HfZrIr in I4/mmm | r2SCAN | magnetic moment per formula unit 0.00 μB
BSbSc₃ in Pm-3m, no. 221 | PBE | magnetic moment per formula unit 0.00 μB
B₂Gd₃Pt₇ in R-3m, no. 166 | PBE+U (remark: another spin order may be lower) | magnetic moment per formula unit 21.56 μB
Co₃Pd₉V₈ in Cm, no. 8 | PBEsol (remark: doubtful; another spin order may be lower) | magnetic moment per formula unit 1.16 μB
AsCu₃Se₂ in P-6m2, no. 187 | r2SCAN | magnetic moment per formula unit 0.00 μB
CaCrO₄ in I4₁/amd, no. 141 | r2SCAN | magnetic moment per formula unit 0.00 μB
Ca₉O₂Sn₃ in P-3m1, no. 164 | r2SCAN | magnetic moment per formula unit 0.00 μB
Au₂Ti in I4/mmm, no. 139 | optB86b-vdW (remark: in its own antiferromagnetic order) | magnetic moment per formula unit 0.00 μB